Simulation summary

At the HSE06 level, Ge on Al's site next to Zr on Al's site in wurtzite AlN (space group P63mc) (remark: the host may rearrange around Ge_Al–Zr_Al(-2)) shows an association energy (> 0 is attractive) for (Ge_Al-Zr_Al)′′ from Ge_Al′ + Zr_Al′ of 1.28 eV.
According to r²SCAN+rVV10 with HSE06 band edges, P4/nmm TmOI(001) on Pnma LaFeO3(100) (remark: 4f levels left out) has a VBO (TmOI − LaFeO3) of -0.21 eV and a CBO (TmOI − LaFeO3) of 0.14 eV.
According to r2SCAN, wurtzite boron phosphide (space group P63mc) has a m_h* (ab plane) of 0.38 m_e and a hole effective mass along [001] of 0.56 m_e.
At the r²SCAN+rVV10 level, YbEr2Se4 (space group Pnma) shows an erbium 5d density of states at the Fermi energy per eV per erbium atom of 0.009, an ytterbium 5d density of states at the Fermi energy per eV per ytterbium atom of 0.007, an ytterbium 4f density of states at the Fermi energy per eV per ytterbium atom of 2.44 and a selenium 4p density of states at the Fermi energy per eV per selenium atom of 0.004.